compound & space group & case & functional & remark & result \\
\hline
V2GeC & P6_3/mmc, No. 194 & - & r2SCAN & - & mean phonon frequency (V) 271 cm-1; mean phonon frequency (Ge) 174 cm-1; mean phonon frequency (C) 608 cm-1 \\
RhSbSe4 & C2/m, No. 12 & at 600 kelvin & r2SCAN+rVV10 & - & lattice thermal conductivity 7.5 W/(m K); isotopically pure lattice thermal conductivity 7.6 W/(m K); lattice thermal conductivity in 100 nm grains 4.9 W/(m K); lattice thermal diffusivity 4.3 mm²/s; isochoric heat capacity 1.73 MJ/(m³ K); heat capacity weighted anharmonic linewidth percent of frequency 1.2 \\
Sc2AuGe (scandium gold germanide) & P2_1/m, No. 11 & - & r2SCAN & - & states at Fermi level with spin-orbit coupling 0.64 per eV per atom \\
β-FeTiH & Pmma, No. 51 & - & r2SCAN & - & electrons per atom (filled shells, Ti 3d) 2.9; band centre from the Fermi level (filled shells, Ti 3d) -2.16 eV; electrons per atom (filled shells, Fe 3d) 6.9; band centre from the Fermi level (filled shells, Fe 3d) -2.24 eV; electrons per atom (filled shells, H 1s) 1.3; band centre from the Fermi level (filled shells, H 1s) -7.42 eV \\
tetragonal BaTe2(101)/orthorhombic LaYO3(110) interface & - & - & r2SCAN+rVV10 & - & work of separation 0.93 J/m²; shortest distance across 2.51 Å; interface dipole 1.40 eV \\
KNa2Ni2O4 (potassium sodium nickel oxide) & P2_1/c, No. 14 & - & r2SCAN+U shifted to the HSE06 gap & - & refractive index at 589 nm (nearly perpendicular to the ab plane) 1.80; refractive index at 589 nm (at 6° from a) 2.03; refractive index at 589 nm (along b) 3.09 \\
NbPtAl intermetallic & P6_3/mmc, No. 194 & - & r2SCAN & - & unscreened plasma energy of free electrons 5.34 eV; least unscreened plasma energy over polarisations 4.02 eV; lowest plasmon 19.21 eV; plasmonic quality −ε1/ε2 at 633 nm 0.25; sunlight absorbed by an opaque piece 35 %; daylight through a 10 nm film 20 % \\
cubic TiSrO3 & - & Nb substitutional on Ti & r2SCAN with HSE06 band edges & further charges may be stable; The perfect crystal gains by a distortion that a defect or a carrier set off in another calculation, so it is probably unstable at 0 K, and these numbers are for the undistorted form & transition level above valence band (+1/0) 3.34 eV; transition level below conduction band (+1/0) 0.00 eV \\
KGePo3 & P-1, No. 2 & - & r2SCAN+rVV10 & - & mean Bader charge (K) 0.80 e; mean Bader charge (Ge) 0.20 e; mean Bader charge (Po) -0.33 e \\
Pb3MgSe4 (lead magnesium selenide) & R-3m, No. 166 & uniaxial [1-100] strain of +1.5% & r2SCANh & - & theoretical smallest direct gap 1.158 eV \\
Tb-AV-22 (K3TbSi3O10H2) & - & - & r2SCAN & - & hole mass (along c) 4.6 m_e \\
Cu2ZnO4 (copper zinc oxide) & I4_1/amd, No. 141 & - & r2SCAN & - & volume 10.9 Å³/atom \\
Co4PdCu intermetallic & P-6, No. 174 & uniaxial [11-20] strain of +0.8% & PBEsol & - & volume 11.4 Å³/atom \\
Au3Zn5 intermetallic & Cmmm, No. 65 & - & r2SCAN & - & interband ε2 (3 eV) 7.8; interband ε2 (5 eV) 3.4 \\
Ag2Al13 & P-1 & - & r2SCAN & - & states at the Fermi level per eV per atom of its element (Ag 4d) 0.083; states at the Fermi level per eV per atom of its element (Al 3p) 0.25 \\
CsRbNpCl6 & P-31c & - & r2SCAN+U & - & field gradient Vzz (Cs) 3.65 ×10²¹ V/m²; field gradient's asymmetry (Cs) 0.00; quadrupole coupling size (Cs) 0.303 MHz; highest NQR line (Cs) 0.065 MHz; field gradient Vzz (Rb) 3.55 ×10²¹ V/m²; field gradient's asymmetry (Rb) 0.00 \\